First-principles data

Within PET-OMAD-S (machine-learned potential), TiCuSiP (P4/nmm, tetragonal) is found to have an elastic stiffness constant C44 of 84.20 GPa, a νH of 0.251, a polycrystalline longitudinal sound velocity of 6.816 km s⁻¹, an aggregate shear-wave velocity VS of 3.932 km s⁻¹ and a Debye temperature from elastic wave velocities of 548.9 K. Within r²SCAN, B in place of Si at the interface of TiSi(010) on Si(110) (1.59×10¹⁴ per cm²) (remark: the contact is strongly strained; the reference site may not be converged; an idealized interface; this method failed its lab check) is found to have an energy of segregation from the silicon interior to the interface of -1.32 eV, a segregation energy E_seg from the TiSi interior of -0.60 eV and an E(impurity in TiSi) − E(impurity in Si) of -0.71 eV. Within HSE, MgY2O4 (Cmce, orthorhombic) is found to have an atomic volume of 12.2 Å^3/atom. AuPS2 (Cm) (+0.8% uniaxial strain along [001]) was studied in DD-RSH-CAM+SOC, where its theoretical direct gap Eg,dir equals 1.135 eV. Within r²SCAN, Ni_Zn in PtAu2Zn (P4mm, tetragonal) (1-in-8 replacement) is found to have a mean density of states in a window of roughly ±0.4 eV centred on EF of 0.337 states/eV per atom. Within r²SCAN, Au2Zn (I4/mmm, tetragonal) is found to have an unscreened plasma frequency of 8.50 eV, a Fermi velocity vF (rms) of 13.4 ×10⁵ m/s, a product of resistivity and mean free path of 9.38 ×10⁻¹⁶ Ω m², a lowest Drude plasma frequency of 8.45 eV, a highest plasma frequency ωp in any direction of 8.58 eV and a resistivity × MFP along the best axis of 9.28 ×10⁻¹⁶ Ω m². CsHgSbTe3 (Cmc21, orthorhombic) was studied in r²SCAN+rVV10, where its 5p orbital population per Cs atom (occupied states) equals 6.0, its centroid of the occupied Cs 5p PDOS (E_VBM = 0) equals -8.75 eV, its 5d orbital population per Hg atom (occupied states) equals 10, its centroid of the occupied Hg 5d PDOS (E_VBM = 0) equals -6.91 eV, its 5s orbital population per Sb atom (occupied states) equals 1.9 and its centroid of the occupied Sb 5s PDOS (E_VBM = 0) equals -8.64 eV. Dy3GaO6 (Cmc21) was studied in r²SCAN, where its root-mean-square displacement of Dy along one axis at 0 K equals 0.030 Å, its root-mean-square displacement of Ga along one axis at 0 K equals 0.036 Å and its root-mean-square displacement of O along one axis at 0 K equals 0.054 Å. Na2YAsO4 (P2/m, monoclinic) was studied in MACE-MPA-0 (machine-learned potential), where its E_form equals -2.10 eV atom⁻¹. Within MS-PBEl, CaNiCoC2 (I-4m2) is found to have an atomic volume of 11.6 Å^3/atom. Zr2Co2NiPd (C2/m, monoclinic) was studied in r²SCAN, where its softest optical mode frequency at q = 0 (negative if unstable) equals 25.12 cm-1. Within r²SCAN+rVV10, BP2H5 (P1, triclinic) is found to have a splitting of the top two valence bands of 1.41 eV. Within r²SCAN, Mg14CdZnO16 (P4/mmm, tetragonal) (at T = 300 K) is found to have a third-order force as a percentage of the second-order force for classical thermal displacements of 12 and a percent of heat-carrying phonon scattering due to four-phonon processes of 5. Within HSE06 with spin–orbit coupling, TaTe4 (tantalum tetratelluride) (P4/mcc, tetragonal) is found to have a Seebeck coefficient along a at zero doping and T = 300 K of -14 μV K⁻¹, a Seebeck coefficient along a at zero doping and T = 600 K of -28 μV K⁻¹, a Seebeck coefficient along a at zero doping and T = 900 K of -37 μV K⁻¹, an intrinsic Seebeck coefficient along the c axis at 300 K of 3 μV K⁻¹, an intrinsic Seebeck coefficient along the c axis at 600 K of 6 μV K⁻¹ and an intrinsic Seebeck coefficient along the c axis at 900 K of 10 μV K⁻¹. Within r²SCAN, HgZnO2 (R-3m, rhombohedral) is found to have a highest polar longitudinal optical phonon frequency of 695 cm-1. Within r²SCAN+rVV10, C14H8Cl2CuO4 (P21/c, monoclinic) is found to have a hull distance of 288 meV atom⁻¹, an energy of cohesion of 5.23 eV atom⁻¹ and a D_calc of 2.03 g/cm^3.